DFT results

* hexagonal Co<sub>4</sub>Ni<sub>3</sub> (#176): r²SCAN + SOC MAE/V -0.11 MJ/m³, MCA energy -0.0069 meV per magnetic atom, magnetic polarization J (spin only) 1.49 T
* Ba3Cr2S6 (R-3c): r²SCAN + SOC MAE/V -0.16 MJ/m³, MCA energy -0.13 meV per magnetic atom
* MgMnRu2 (P4/mmm): r²SCAN + SOC MAE/V 1.63 MJ/m³, MCA energy 0.57 meV per magnetic atom
* monoclinic BaVO<sub>3</sub> (#8): r²SCAN + SOC MAE/V 0.036 MJ/m³, MCA energy 0.023 meV per magnetic atom, magnetic polarization J (spin only) 0.17 T
* hexagonal Sc<sub>3</sub>FeAl<sub>3</sub>Sn<sub>2</sub> (#189): r²SCAN + SOC MAE/V 0.043 MJ/m³, MCA energy 0.046 meV per magnetic atom